At the r²SCAN level, Hf2ZrNi2Pd2As4 [Pm] shows an energy above hull of 10 meV/atom, a cohesive energy of 5.16 eV/atom, a states at Fermi level of 0.11 per eV per atom, an unenhanced Sommerfeld coefficient of 2.9 mJ/(mol K²), a density of 9.59 g/cm³ and a formation energy with spin-orbit coupling of -0.848 eV/atom. At the PBEsol+DMFT level, NiPtTe10 [C2/m] (under biaxial strain of +1% in the (001) plane) shows an electronic heat capacity coefficient γ of 14.65 mJ/(mol K²). According to r2SCAN+U, Mn8O13F3 [P1] has an energy above hull of 62 meV/atom, a states at Fermi level of 0.04 per eV per atom, an unenhanced Sommerfeld coefficient of 2.4 mJ/(mol K²) and a density of 4.96 g/cm³. According to PBEsol+DMFT, Cr6AlGe [Pm-3] has an electronic heat capacity coefficient γ of 19.144 mJ/(mol K²). According to PBEsol+DMFT, Mn2Al [Fmmm] has an electronic heat capacity coefficient γ of 9.042 mJ/(mol K²). According to r2SCAN+rVV10, amorphous Sb22Te59Se19 (remark: a learned potential made the glass) has a vibrational entropy at 300 K of 6.00 k_B per atom and a zero-point energy of 17.6 meV/atom. At the r²SCAN level, ZrSnSb [P4/nmm] shows an energy above hull of 2 meV/atom, a cohesive energy of 4.38 eV/atom, a states at Fermi level of 0.37 per eV per atom, an unenhanced Sommerfeld coefficient of 2.64 mJ/(mol K²), a density of 7.65 g/cm³ and a formation energy with spin-orbit coupling of -0.548 eV/atom. At the r²SCAN level, Ba3Pd2Sn7 [Cmmm] shows an energy above hull of 88 meV/atom, a cohesive energy of 3.71 eV/atom, a states at Fermi level of 0.55 per eV per atom, an unenhanced Sommerfeld coefficient of 15.5 mJ/(mol K²), a density of 6.97 g/cm³ and a formation energy with spin-orbit coupling of -0.616 eV/atom. According to r²SCAN, Fe2PdAu [P4/mmm] has an energy above hull of 51 meV/atom, a cohesive energy of 4.25 eV/atom, a states at Fermi level of 0.57 per eV per atom, an unenhanced Sommerfeld coefficient of 5.36 mJ/(mol K²), a density of 12.05 g/cm³ and a formation energy with spin-orbit coupling of -0.049 eV/atom. At the PBEsol+DMFT level, Hf2PdIn [P4/mmm] (using the Hf2CuIn cell parameters) shows an electronic heat capacity coefficient γ of 7.404 mJ/(mol K²). At the r²SCAN level, Ba3Ca2Mg3 [Immm] shows an energy above hull of 44 meV/atom, a cohesive energy of 1.96 eV/atom, a states at Fermi level of 0.76 per eV per atom, an unenhanced Sommerfeld coefficient of 14.40 mJ/(mol K²) and a density of 2.75 g/cm³. According to r²SCAN, CuZn2GaSe4 [R3m] has a vibrational entropy (50 K) of 49.6 J/(mol K), a vibrational entropy (100 K) of 124.0 J/(mol K), a vibrational entropy (200 K) of 236.8 J/(mol K), a vibrational entropy (298 K) of 311.2 J/(mol K), a vibrational entropy (600 K) of 447.2 J/(mol K) and a vibrational entropy (1000 K) of 548.0 J/(mol K). At the self-consistent phonons (a learned potential corrected by r2SCAN, on DFT's structure as the potential relaxed it when warm) level, CsGdF4 [Pnma] (temperature: 800) shows a vibrational entropy at 800 K by SCPH in a potential corrected to r2SCAN of 321.0 J/(mol K), a temperature from which it is stable by SCPH in a potential corrected to r2SCAN of 0.0 K and an anharmonicity σ, without zero-point motion, at 800 K by SCPH in a potential corrected to r2SCAN of 0.44. At the r²SCAN level, NbCo2Al3 [P4/mmm] shows an energy above hull of 25 meV/atom, a cohesive energy of 4.92 eV/atom, a states at Fermi level of 0.30 per eV per atom, an unenhanced Sommerfeld coefficient of 4.26 mJ/(mol K²) and a density of 6.15 g/cm³. According to r2SCAN+U, K2FeP2O7 [P-42_1m] has an isochoric heat capacity (50 K) of 53 J/(mol K), an isochoric heat capacity (100 K) of 110 J/(mol K), an isochoric heat capacity (200 K) of 173 J/(mol K), an isochoric heat capacity (298 K) of 210 J/(mol K), an isochoric heat capacity (600 K) of 264 J/(mol K) and an isochoric heat capacity (1000 K) of 284 J/(mol K). According to r2SCAN+rVV10, CsNdZnTe3 [Cmcm] has a vibrational entropy (50 K) of 61.2 J/(mol K), a vibrational entropy (100 K) of 136.8 J/(mol K), a vibrational entropy (200 K) of 231.0 J/(mol K), a vibrational entropy (298 K) of 289.2 J/(mol K), a vibrational entropy (600 K) of 392.4 J/(mol K) and a vibrational entropy (1000 K) of 468.6 J/(mol K). According to r2SCAN+rVV10, As2SeS2 [P2_1/c] has an isochoric heat capacity (50 K) of 40.5 J/(mol K), an isochoric heat capacity (100 K) of 74.5 J/(mol K), an isochoric heat capacity (200 K) of 104.5 J/(mol K), an isochoric heat capacity (298 K) of 114.5 J/(mol K), an isochoric heat capacity (600 K) of 122.0 J/(mol K) and an isochoric heat capacity (1000 K) of 123.5 J/(mol K). At the r²SCAN level, Sc10Bi3Te3 [P-62m] shows an energy above hull of 75 meV/atom, a cohesive energy of 4.18 eV/atom, a states at Fermi level of 0.50 per eV per atom, an unenhanced Sommerfeld coefficient of 18.7 mJ/(mol K²), a density of 6.43 g/cm³ and a formation energy with spin-orbit coupling of -0.783 eV/atom. According to PBEsol+DMFT, La4CoTe2 [I4/mmm] has an electronic heat capacity coefficient γ of 12.166 mJ/(mol K²). According to r²SCAN, Mg8ZnGa2 [C2/m] has an energy above hull of 33 meV/atom, a cohesive energy of 1.97 eV/atom, a states at Fermi level of 0.32 per eV per atom, an unenhanced Sommerfeld coefficient of 8.2 mJ/(mol K²) and a density of 2.98 g/cm³. According to r2SCAN+rVV10, GeSb2Se4 [R3m] has a vibrational entropy (50 K) of 51.1 J/(mol K), a vibrational entropy (100 K) of 130.9 J/(mol K), a vibrational entropy (200 K) of 237.3 J/(mol K), a vibrational entropy (298 K) of 304.5 J/(mol K), a vibrational entropy (600 K) of 424.9 J/(mol K) and a vibrational entropy (1000 K) of 513.1 J/(mol K). According to r²SCAN, ZrNbIn2 [P4/mmm] has an energy above hull of 66 meV/atom, a cohesive energy of 4.47 eV/atom, a states at Fermi level of 0.43 per eV per atom, an unenhanced Sommerfeld coefficient of 4.08 mJ/(mol K²) and a density of 8.34 g/cm³. According to r²SCAN, Sc6Fe2Sn [Immm] has an energy above hull of 51 meV/atom, a cohesive energy of 4.31 eV/atom, a states at Fermi level of 0.73 per eV per atom, an unenhanced Sommerfeld coefficient of 15.48 mJ/(mol K²), a density of 4.40 g/cm³ and a formation energy with spin-orbit coupling of -0.230 eV/atom. In experiments on LaMgZn2 (phase not stated), the Sommerfeld coefficient is 5.4 mJ/(mol K²) (polycrystal, specific heat). At the r²SCAN level, LaMgZn2 [Fm-3m] shows an energy above hull of 0.0 meV/atom, a cohesive energy of 2.49 eV/atom, a states at Fermi level of 0.39 per eV per atom, an unenhanced Sommerfeld coefficient of 3.64 mJ/(mol K²) and a density of 5.54 g/cm³. At the PBEsol+DMFT level, SrCaNb2O6 [I-42m] shows an electronic heat capacity coefficient γ of 10.59 mJ/(mol K²). According to r2SCAN, quasi-harmonic to first order, at constant pressure, with the electrons' part, if any, CaPdO3 [Cmcm] has a heat capacity at constant pressure at 300 K by r2SCAN of 96.0 J/(mol K). According to r²SCAN, LaVB4 [P6/mmm] has an energy above hull of 149 meV/atom, a cohesive energy of 6.11 eV/atom, a states at Fermi level of 0.20 per eV per atom, an unenhanced Sommerfeld coefficient of 2.88 mJ/(mol K²) and a density of 6.19 g/cm³. According to r²SCAN, La5IrIn2 [Pbam] has an energy above hull of 2 meV/atom, a cohesive energy of 4.57 eV/atom, a states at Fermi level of 0.94 per eV per atom, an unenhanced Sommerfeld coefficient of 17.68 mJ/(mol K²), a density of 7.16 g/cm³ and a formation energy with spin-orbit coupling of -0.621 eV/atom. According to r²SCAN, CaCu12 [I4/mmm] has an energy above hull of 27 meV/atom, a cohesive energy of 3.78 eV/atom, a states at Fermi level of 0.31 per eV per atom, an unenhanced Sommerfeld coefficient of 9.4 mJ/(mol K²) and a density of 7.90 g/cm³. In the lab, AlAs (F-43m) shows a Grüneisen parameter of 0.66 (high-temperature value, thermal expansion) and a heat capacity of 45.8 J/(mol K) (298.15 K). In the lab, AlAs (cubic, F-43m) shows a standard entropy of 60.2 J/(mol K) (298 K). In the lab, AlAs (sphalerite, F-43m) shows a linear thermal expansion coefficient of 5.2 10⁻⁶/K (300 to 1100 K, mean, from lattice parameter data). According to GGA-PBEsol, AlAs [P42/mnm] has a lowest optical phonon at the zone centre (negative if imaginary) of 27.03 cm⁻¹, a mean linear thermal expansion coefficient at 300 K of 3.035 10⁻⁶/K, a mean Grüneisen parameter at 300 K of 0.386, a heat capacity at constant pressure at 300 K of 44.36 J/(mol K) and an entropy at 298.15 K of 56.88 J/(mol K). At the r²SCAN level, RbYO2 [R-3m] shows an isochoric heat capacity (50 K) of 20.4 J/(mol K), an isochoric heat capacity (100 K) of 45.6 J/(mol K), an isochoric heat capacity (200 K) of 75.2 J/(mol K), an isochoric heat capacity (298 K) of 86.8 J/(mol K), an isochoric heat capacity (600 K) of 96.0 J/(mol K) and an isochoric heat capacity (1000 K) of 98.4 J/(mol K). At the r²SCAN level, WC-type RuB shows an entropy at 298.15 K of 31.58 J/(mol K).